Formula; Space group; System; Theory; Remark; Result
cubic ordered Ga0.75Al0.25Sb; P-43m, no. 215; -; r2SCAN and r2SCAN+rVV10; signs depend on the cell's orientation; electrons' part of the Pockels coefficient (r41) -4.96 pm/V
tetragonal ordered Na1.5Li0.5Se; P-4m2, no. 115; -; DFT (r2SCAN); -; mean electron effective mass 0.28 electron masses
rhombohedral La6UO12; R-3, no. 148; -; DFT (r2SCAN); -; "strongest Raman line 691 cm-1; strongest Raman line percent of area 23; strongest Raman line efficiency 230 ×10⁻⁹ per cm per sr; total Raman efficiency 1000 ×10⁻⁹ per cm per sr; mean electronic permittivity 4.29"
cubic Fe2MnPd; Fm-3m, no. 225; at 15 GPa; PBEsol+DMFT; -; "largest lasting moment of a d shell in the paramagnet 2.402 μB; largest instantaneous moment of a d shell 2.970 μB"
tetragonal Ca2HfRh4As3; P-4m2, no. 115; -; DFT (r2SCAN); -; "absorption of a small sphere in water (400 to 700 nm) 14 μm²/μm³; absorption of a small sphere in water (700 to 1350 nm) 7.1 μm²/μm³"
AuPS4; P-1; -; r2SCAN+rVV10 and r2SCAN; -; mean longitudinal polar phonon 49 meV
tetragonal AgScGeS4; I-4, no. 82; -; hybrid DFT (HSE06); -; "density 3.272 g/cm³; mean distance to the nearest neighbour 2.302 Å; lattice constant a 5.990 Å; lattice constant c 10.01 Å; mean distance from the Sc site to its 4 nearest neighbours 2.461 Å"
Zn3Co2Fe12O24; Imm2; -; r2SCAN+U; -; "other spins edge below the valence band top 0.19 eV; other spins edge above the conduction band bottom 1.02 eV"